Calculated properties

Formula & Symmetry & Functional & r2SCAN band gap before spin-orbit correction [eV] \\
\hline
C$_{11}$H$_{7}$ClO$_{3}$ & P-1 & r²SCAN & 2.61 \\